Calculated properties

formula & space group & method & result \\
\hline
NbMo$_6$ & R-3m & r2SCAN & energy above hull (E$_{hull}$) 1 meV per atom; cohesive energy per atom 5.80 eV/atom; density of states at the Fermi level 0.51 per eV per atom; bare linear specific-heat coefficient γ$_b$ 8.33 mJ/(mol K²); mass density 9.96 g cm⁻³ \\
SrPt2CuAl & I-4m2 & r2SCAN & energy above hull (E$_{hull}$) 94 meV per atom; cohesive energy per atom 4.88 eV/atom; density of states at the Fermi level 0.42 per eV per atom; bare linear specific-heat coefficient γ$_b$ 5.00 mJ/(mol K²); mass density 9.84 g cm⁻³; formation energy with SOC -0.721 eV/atom \\
SrAuGa$_3$ & Cmcm & r2SCAN & energy above hull (E$_{hull}$) 0.0 meV per atom; cohesive energy per atom 3.34 eV/atom; density of states at the Fermi level 0.32 per eV per atom; bare linear specific-heat coefficient γ$_b$ 3.80 mJ/(mol K²); mass density 7.79 g cm⁻³; formation energy with SOC -0.605 eV/atom \\
Cr$_5$Mn & Cmmm & r2SCAN & energy above hull (E$_{hull}$) 31 meV per atom; cohesive energy per atom 3.41 eV/atom; density of states at the Fermi level 0.53 per eV per atom; bare linear specific-heat coefficient γ$_b$ 7.56 mJ/(mol K²); mass density 6.53 g cm⁻³ \\
Th$_3$Ni$_4$Si$_4$ & Immm & r2SCAN & energy above hull (E$_{hull}$) 0.0 meV per atom; cohesive energy per atom 5.87 eV/atom; density of states at the Fermi level 0.60 per eV per atom; bare linear specific-heat coefficient γ$_b$ 15.5 mJ/(mol K²); mass density 8.89 g cm⁻³; formation energy with SOC -0.873 eV/atom \\
Hf$_6$RhZn$_5$ & Immm & r2SCAN & energy above hull (E$_{hull}$) 48 meV per atom; cohesive energy per atom 4.56 eV/atom; density of states at the Fermi level 0.48 per eV per atom; bare linear specific-heat coefficient γ$_b$ 13.7 mJ/(mol K²); mass density 11.8 g cm⁻³; formation energy with SOC -0.317 eV/atom \\
Ba$_3$TiTa$_2$O$_9$ & P-1 & r²SCAN+U & energy above hull (E$_{hull}$) 3 meV per atom; density of states at the Fermi level 0.04 per eV per atom; bare linear specific-heat coefficient γ$_b$ 1.2 mJ/(mol K²); mass density 7.74 g cm⁻³; formation energy with SOC -3.349 eV/atom \\
TlPu$_3$Br$_8$ & R-3m & r²SCAN+rVV10 & energy above hull (E$_{hull}$) 101 meV per atom; cohesive energy per atom 3.79 eV/atom; density of states at the Fermi level 0.60 per eV per atom; bare linear specific-heat coefficient γ$_b$ 16.9 mJ/(mol K²); mass density 5.34 g cm⁻³; formation energy with SOC -1.604 eV/atom \\
Pd8Sn2Sb & C2/m & r2SCAN & energy above hull (E$_{hull}$) 42 meV per atom; cohesive energy per atom 4.25 eV/atom; density of states at the Fermi level 0.39 per eV per atom; bare linear specific-heat coefficient γ$_b$ 10.2 mJ/(mol K²); mass density 10.97 g cm⁻³; formation energy with SOC -0.440 eV/atom \\
La$_7$Rh$_3$ & P6$_3$mc & r2SCAN & energy above hull (E$_{hull}$) 0.0 meV per atom; cohesive energy per atom 4.96 eV/atom; density of states at the Fermi level 1.04 per eV per atom; bare linear specific-heat coefficient γ$_b$ 24.6 mJ/(mol K²); mass density 7.24 g cm⁻³ \\
NbNiIrGa & I-4m2 & r2SCAN & energy above hull (E$_{hull}$) 40 meV per atom; cohesive energy per atom 5.75 eV/atom; density of states at the Fermi level 0.13 per eV per atom; bare linear specific-heat coefficient γ$_b$ 1.16 mJ/(mol K²); mass density 12.05 g cm⁻³; formation energy with SOC -0.487 eV/atom \\
AcAu$_3$Si & I4mm & r2SCAN & energy above hull (E$_{hull}$) 0.0 meV per atom; cohesive energy per atom 4.38 eV/atom; density of states at the Fermi level 0.45 per eV per atom; bare linear specific-heat coefficient γ$_b$ 5.25 mJ/(mol K²); mass density 12.82 g cm⁻³; formation energy with SOC -0.708 eV/atom \\
Hf4NiCuSb2 & Pm & r2SCAN & energy above hull (E$_{hull}$) 45 meV per atom; cohesive energy per atom 5.37 eV/atom; density of states at the Fermi level 0.63 per eV per atom; bare linear specific-heat coefficient γ$_b$ 11.84 mJ/(mol K²); mass density 11.56 g cm⁻³; formation energy with SOC -0.481 eV/atom \\
LiYb$_2$Fe$_2$N$_3$ & C2/c & r2SCAN & energy above hull (E$_{hull}$) 84 meV per atom; cohesive energy per atom 4.53 eV/atom; density of states at the Fermi level 0.20 per eV per atom; bare linear specific-heat coefficient γ$_b$ 3.76 mJ/(mol K²); mass density 8.19 g cm⁻³; formation energy with SOC -0.873 eV/atom \\
ZrCo$_3$Ga$_2$ & P-3m1 & r2SCAN & energy above hull (E$_{hull}$) 36 meV per atom; cohesive energy per atom 4.58 eV/atom; density of states at the Fermi level 0.28 per eV per atom; bare linear specific-heat coefficient γ$_b$ 3.96 mJ/(mol K²); mass density 8.52 g cm⁻³ \\
Tl$_5$RhO$_4$ & C2/m & r²SCAN+rVV10 & energy above hull (E$_{hull}$) 23 meV per atom; cohesive energy per atom 3.62 eV/atom; density of states at the Fermi level 0.24 per eV per atom; bare linear specific-heat coefficient γ$_b$ 5.6 mJ/(mol K²); mass density 10.54 g cm⁻³; formation energy with SOC -0.673 eV/atom \\